DFT results

r²SCAN gives Pt2NbTi5 (P-4m2) a colour CIELAB (L*) of 84, a colour CIELAB (a*) of -2, a colour CIELAB (b*) of 7 and a colour CIELAB (C*) of 7. r²SCAN gives IrRuScY (F-43m) a states at the Fermi level per eV per atom of its element (Y 4d) of 0.34, a states at the Fermi level per eV per atom of its element (Sc 3d) of 0.31, a states at the Fermi level per eV per atom of its element (Ru 4d) of 0.42 and a states at the Fermi level per eV per atom of its element (Ir 5d) of 0.22. r2SCAN+rVV10 with HSE06 band edges gives Si incorporated on the Ga sublattice in GaTeCl (Pnnm) an emission width at 300 K (hole capture at charge 0) of 0.45 eV. r²SCAN gives hexagonal diamond Sn (P6_3/mmc) (remark: metallic, and in good metals electrons carry most of the heat; the lattice part leaves out scattering by electrons, so may be too high) a lowest optical phonon at the zone centre (negative if imaginary) of 30.69 cm⁻¹, a mean lattice thermal conductivity at 300 K of 19.19 W/(m K), a lattice thermal conductivity across the c axis at 300 K of 19.84 W/(m K), a lattice thermal conductivity along the c axis at 300 K of 17.89 W/(m K) and a mean lattice thermal conductivity at 300 K with a single isotope of each element of 20.34 W/(m K). As measured, Sn (β (white), I41/amd) has a thermal conductivity of 62.8 W/(m K) (293 K). As measured, Sn (β, I41/amd) has a thermal conductivity of 74 W/(m K) (single crystal, in the basal plane, 298 K) and a thermal conductivity of 52 W/(m K) (single crystal, along c, 298 K). GGA-PBEsol gives TiCaSeO6 (P312) a static dielectric constant of 15.0. RPA@r2SCAN gives In2RhPt (P4/mmm) a formation energy of -0.50 eV per atom. r2SCAN+rVV10 gives C7H13ClN2O (P-1) a quadrupole coupling size (Cl) of 5.97 MHz and a highest NQR line (Cl) of 3.12 MHz. r²SCAN predicts that InTi4N5 (P-3m1) has a density of 5.93 g/cm³, an energy above competing phases of 164 meV/atom, a cohesive energy of 5.94 eV/atom and a states at Fermi level of 0.35 per eV per atom.